DFT-r2SCAN predicts that AlCuSrZn$_{2}$ (#44) has a shear modulus G of 28.7 GPa, an elastic modulus of 74.6 GPa, a Poisson ratio of 0.30, a theoretical density of 5.24 g/cm³, an inverse volume compressibility of 61.7 GPa and an elastic anisotropy index Aᵁ of 0.97.
DFT-HSE06 predicts that Cl$_{9}$K$_{3}$NaNi$_{2}$ (#164) has a calculated spin-resolved band gap (one channel) of 3.29 eV.
DFT-r2SCAN predicts that Sc3NbN4 (I4/mmm) has a theoretical density of 5.34 g/cm³, an energy above the convex hull of competing phases of 55 meV atom⁻¹, a cohesive energy of the solid of 6.68 eV atom⁻¹ and a total density of states (TDOS) at E$_{F}$ of 0.27 per eV per atom.
DFT-HSE06 gives CuPt (#123) (with the lattice vectors of PtPd) a calculated band gap of 0.00 eV.
DFT-r2SCAN predicts that orthorhombic PtSi (#62) has an electric field gradient V$_{zz}$ at Si of -2.99 ×10²¹ V/m² and a silicon electric field gradient (EFG) asymmetry parameter of 0.89.
HSE06+D3 gives a sheet of CdBr2 (R-3m) (2 layers) a cleaving energy of 0.15 J/m².
DFT-r2SCAN predicts that Ba$_{2}$N$_{3}$W (#2) has an rms atomic displacement of barium per Cartesian direction at 0 K of 0.039 Å, an rms atomic displacement of tungsten per Cartesian direction at 0 K of 0.029 Å and an rms atomic displacement of nitrogen per Cartesian direction at 0 K of 0.064 Å.
rVV10 predicts that N$_{2}$S$_{6}$V (#146) has a lowest optical phonon frequency at Γ (imaginary shown as negative) of 104.8 cm^-1.
DFT-r2SCAN gives Au$_{6}$ScZr$_{2}$ (#12) a shortest Sc–Au distance of 2.87 Å, a d$_{NN}$(Au–Au) of 2.88 Å and a shortest Zr–Au distance of 2.88 Å.
r²SCAN + spin-orbit coupling gives p-type conduction in CdMg$_{5}$O$_{6}$ (#12) a max. power factor/τ (T = 300 K) of 7.3 ×10¹⁰ W/(m K² s), a max. power factor/τ (T = 600 K) of 20 ×10¹⁰ W/(m K² s) and a max. power factor/τ (T = 900 K) of 33 ×10¹⁰ W/(m K² s).
DFT-r2SCAN gives Li3TeS3Br (R3m) a conduction-band effective mass of 0.50 m_e.
DFT-r2SCAN gives Ni4Cu5 (I4/mmm) an imaginary part of the interband dielectric function at 0.5 eV of 53, an imaginary part of the interband dielectric function at 0.75 eV of 30, an imaginary part of the interband dielectric function at 1 eV of 30, an imaginary part of the interband dielectric function at 1.25 eV of 32, an imaginary part of the interband dielectric function at 1.5 eV of 24 and an imaginary part of the interband dielectric function at 2 eV of 16.
r²SCAN+U predicts that Li4Ni2(HPO4)3(PO4) (P1) has an E$_{f}$ of -2.11 eV atom⁻¹.
DFT-r2SCAN predicts that Ba$_{2}$CaO$_{6}$Sb (#148) has a number of 2p electrons per oxygen atom in filled states of 5.2 and an O 2p-band center vs. E$_{F}$ (occupied states) of -1.57 eV.
PET-OMat-S (machine-learned potential) predicts that Sc2InTe (P63/mmc) has an elastic stiffness coefficient c$_{44}$ of 45.58 GPa, a ν (Hill average) of 0.343, an aggregate compressional wave velocity V$_{P}$ of 4.095 km/s, a speed of sound (shear waves, polycrystal) of 2.001 km/s and a Θ$_{D}$ (elastic) of 226.8 K.
DFT-r2SCAN gives Ca$_{2}$YZn$_{6}$ (#191) a CIELAB lightness L* of 87, a CIE a* of 1, a b* value of 6 and a C* (CIELAB color) of 6.
DFT-r2SCAN predicts that Hf2TiGa (P4/mmm) has a bare conduction-electron plasma energy E$_{p}$ of 3.09 eV, a lowest principal unscreened plasma frequency of 2.96 eV, a lowest-energy plasmon of 16.82 eV, a −ε′/ε″ (633 nm) of 0.26, a solar absorptance of an opaque sample of 38 % and a visible light transmittance of a 10 nm film of 20 %.
DFT-r2SCAN gives SbInF6 (R-3) (remark: doubtful) a conduction-band effective mass of 0.62 m_e.
DFT-r2SCAN gives BaF$_{5}$Sb (#57) (at a temperature of 300 K) a lattice thermal conductivity (κ$_{l}$) along [100] of 0.76 W/m·K, a κ$_{L}$ along b of 0.75 W/m·K and a lattice thermal conductivity κ$_{l}$ in the c direction of 1.1 W/m·K.
DFT-PBEsol predicts that NNaO$_{2}$ (#44) has a lowest optical phonon frequency at Γ (imaginary shown as negative) of 129.0 cm^-1.
DFT-r2SCAN predicts that a configurationally random alloy of Sr$_{x}$Cr$_{1-x}$O (x = 0.938) (#225) has a mean abs. μ$_{spin}$ in Cr spheres of 3.22 μ_B.
HSEsol predicts that NbPt$_{4}$V$_{3}$ (#139) has an average DOS within approximately ±0.2 eV of the Fermi level of 0.474 states/eV per atom.
r²SCAN+rVV10 shifted to the HSE06 gap gives C$_{16}$H$_{12}$Mn$_{3}$N$_{2}$O$_{16}$ (#2) a long-wavelength refractive index of 1.77, an electronic part of the relative permittivity (ε$_{el}$) of 3.13, a real refractive index (589 nm) of 1.82, a birefringence in the long-wavelength limit of 0.273, an optical anisotropy Δn (589 nm) of 0.316 and a direct absorption edge (α = 1 μm⁻¹) of 2.67 eV.
HSE06 + spin-orbit coupling gives holes in GeB3 (Imma) a max. power factor/τ (T = 300 K) of 22 ×10¹⁰ W/(m K² s), a max. power factor/τ (T = 600 K) of 44 ×10¹⁰ W/(m K² s) and a max. power factor/τ (T = 900 K) of 54 ×10¹⁰ W/(m K² s).
DFT-r2SCAN gives NaNdS$_{4}$Si (#11) (remark: 4f levels left out) an energy above the convex hull of 0.0 meV atom⁻¹ and a theoretical density of 3.28 g/cm³.
DFT-HSE06 gives an O atom occupying a N lattice site (next to 5 Ti and 1 V) in C$_{3}$N$_{3}$Ti$_{5}$V (#6) (site fraction 1/6) a substitution energy of -1.89 eV.
r²SCAN+rVV10 with HSE06 band edges predicts that a Pm$\bar{3}$m PrHg(100)/Pnma GeS(001) stack (remark: this method failed a lab check: a barrier's change between two metals on one substrate; 4f levels left out) has an electron barrier height of 0.82 eV and a hole barrier height of 0.87 eV.
r²SCAN+rVV10 gives CuV2F12 (P-1) an average on-site force constant of Cu of 228 N/m, an average on-site force constant of V of 676 N/m and an average on-site force constant of F of 170 N/m.
r²SCAN+U predicts that TlBe2MoF8 (R-3) has a conduction-band effective mass of 0.81 m_e.
MACE-MPA-0 (machine-learned potential) gives Ir2CoNi (I-4m2) an incompressibility of 288 GPa.
DFT-HSE06 predicts that AgAl$_{2}$LaPdPt (#10) (1:1 superlattice) has an atomic volume of 19.4 Å³/atom.
PBE0 predicts that a pair made of a Cl atom occupying an O lattice site and a Mg atom occupying a Zr lattice site in monoclinic O$_{2}$Zr has a (2-/1-) thermodynamic transition level above the valence band edge of 5.59 eV.